Crystal & Symmetry & Method & Result \\
\hline
Mg$_2$(OH)$_3$Br & #11 & DFT (PBE) & volume of the conventional unit cell (Z = 2) 228.6 Å³ \\
SrCo$_2$As$_2$ & #139 & MACE-MPA-0 (machine-learned potential) & conventional cell volume 183.9 Å³; number of atoms in the cell 10 \\
double perovskite Cs2NaScCl6 & Fm-3m & optB88-vdW & volume of the unit cell 1143 Å³; number of formula units Z 4; volume per atom 28.59 Å³ \\
NaScS$_2$ & #164 & rev-vdW-DF2 & unit cell volume (Z = 1) 80.95 Å³ \\
Sr$_2$Ti$_3$O$_8$ & #12 & r2SCAN meta-GGA & unit cell volume 346.1 Å³; number of formula units Z 2 \\
CdCuO$_2$ & #156 & MACE-MPA-0 (machine-learned potential) & unit-cell volume 56.86 Å³; number of atoms in the cell 4 \\
Hf2MgN & Cmcm & r2SCAN meta-GGA & unit-cell volume (16 atoms) 268.2 Å³ \\
Li$_2$RhH$_3$ & #71 & r2SCAN meta-GGA & cell volume V (12 atoms) 102.5 Å³; volume per atom 8.540 Å³ \\
Lu$_2$HfC$_2$ & #71 & GAM & volume of the conventional unit cell (10 atoms) 171.5 Å³ \\
HfO$_2$ & #12 & r2SCAN meta-GGA & unit-cell volume (Z = 8) 347.9 Å³ \\
TaW & Fd-3m & BEEF-vdW & conventional cell volume (16 atoms) 272.8 Å³ \\
YNi$_4$Ge & #65 & r2SCAN meta-GGA & cell volume 164.7 Å³; number of formula units Z 2; volume per atom 13.72 Å³ \\